Computed values

Formula & Symmetry & Functional & Remark & Bulk over shear modulus & Longitudinal sound speed [km/s] & Transverse sound speed [km/s] & Mean sound speed [km/s] & Debye temperature [K] & Minimum lattice thermal conductivity [W/(m K)] \\
\hline
YScIn2 & Pmmm & r2SCAN & metallic, and in good metals electrons carry most of the heat & 2.02 & 4.20 & 2.29 & 2.56 & 263 & 0.58 \\
C4H8AgNO4S2 & P2_1/c & r²SCAN+rVV10 & - & 2.82 & 3.39 & 1.66 & 1.87 & 258 & 0.80 \\
Y6Bi2Sb3Te & C2/m & r²SCAN+rVV10 & metallic, and in good metals electrons carry most of the heat & 1.59 & 4.22 & 2.47 & 2.74 & 262 & 0.53 \\
MnRh4CuIn2 & P4/mmm & r2SCAN & metallic, and in good metals electrons carry most of the heat & 2.69 & 5.05 & 2.52 & 2.82 & 341 & 0.93 \\
Ta6VMo5 & Immm & r2SCAN & metallic, and in good metals electrons carry most of the heat & 2.63 & 5.03 & 2.53 & 2.84 & 331 & 0.86 \\